Simulation summary

Within PET-MAD-S 1.6 (machine-learned potential), Sr2BiTaO6 (space group No. 38) is found to have a cell volume (20 atoms) of 333.7 Å³.

Within r²SCAN+rVV10, Sr3ZnAl (space group No. 63) is found to have a unit cell volume (Z = 4) of 691.8 Å³.

V2CuCS2 (space group No. 156) was studied in HSE06 hybrid DFT, where its unit cell volume (Z = 1) equals 75.29 Å³.

Au7Ni3 (space group No. 12) was studied in DFT (PBEsol), where its cell volume (20 atoms) equals 301.0 Å³.

ZrVMoGe2 (space group No. 26) was studied in DFT-LDA, where its volume of the conventional unit cell equals 155.0 Å³ and its number of atoms in the cell equals 10.

Pd2SeBr2 (space group No. 141) was studied in r²SCAN+rVV10, where its cell volume V equals 659.0 Å³ and its number of formula units Z equals 4.

Within r2SCAN meta-GGA, TaFeGe (space group No. 62) is found to have a volume of the conventional unit cell of 174.4 Å³ and a number of formula units Z of 4.

La3Ni2B2N3 (space group No. 139) was studied in r2SCAN meta-GGA, where its unit cell volume (20 atoms) equals 281.2 Å³.

MnTe2 (space group No. 205) was studied in DFT (PBE) (remark: doubtful), where its conventional cell volume equals 294.0 Å³ and its number of formula units Z equals 4.

Within r²SCAN+rVV10, Ti3WC4 (space group No. 166) is found to have a unit cell volume (hexagonal axes) of 242.9 Å³ and a number of formula units Z of 3.

CoMoTe4 (space group No. 156) was studied in r²SCAN+rVV10, where its volume of the conventional unit cell (6 atoms) equals 145.9 Å³ and its volume per atom equals 24.31 Å³.

Bi3As (space group No. 160) was studied in r²SCAN+rVV10, where its cell volume (hexagonal axes, Z = 3) equals 379.7 Å³.

Within OFR2, Ca2ZrPdO6 (space group No. 225) is found to have a unit cell volume of 499.2 Å³, a number of atoms in the cell of 40 and a volume per atom of 12.48 Å³.

In3Te4 (space group No. 227) was studied in PBE+D3, where its unit cell volume equals 1934 Å³, its number of atoms in the cell equals 56 and its volume per atom equals 34.54 Å³.

In2HfC (space group No. 194) was studied in DFT (PBEsol), where its unit cell volume (Z = 2) equals 144.0 Å³.

Within RPBE, SiGe5 (space group P21) is found to have a unit cell volume (Z = 2) of 259.4 Å³ and a volume per atom of 21.62 Å³.

MgAu2Al (space group No. 123) was studied in HISS+SOC, where its volume of the unit cell equals 65.76 Å³ and its number of atoms in the cell equals 4.

Within PET-OMAD-S (machine-learned potential), BaLaN4 (space group No. 5) is found to have a cell volume V of 198.1 Å³, a number of formula units Z of 2 and a volume per atom of 16.51 Å³.

LiBaMn2F11 (space group No. 140) was studied in PBE+U, where its unit-cell volume equals 889.2 Å³, its number of formula units Z equals 4 and its volume per atom equals 14.82 Å³.

Within DFT (PBE), Mn3B4 (space group No. 71) is found to have a unit cell volume (14 atoms) of 111.4 Å³ and a volume per atom of 7.960 Å³.

BiCu3S3 (space group No. 19) was studied in revTPSS (remark: it relaxed far from the starting structure), where its unit cell volume equals 492.2 Å³ and its number of formula units Z equals 4.

Mg3Sb2As2P2 (space group Cmm2) was studied in r2SCAN meta-GGA, where its cell volume equals 480.9 Å³ and its number of formula units Z equals 2.

Tl3AsSe3 (space group No. 160) was studied in WC, where its unit cell volume (hexagonal axes, Z = 3) equals 596.8 Å³ and its volume per atom equals 28.42 Å³.

In4PAs3 (space group No. 38) was studied in GFN1-xTB (tight binding), where its cell volume equals 442.6 Å³ and its number of formula units Z equals 2.